Compound; Theory; Conventional cell volume [Å³]; Number of formula units Z; Volume per atom [Å³]
CsCl-type TaW; DFT (PBEsol); 33.05; 1; 16.53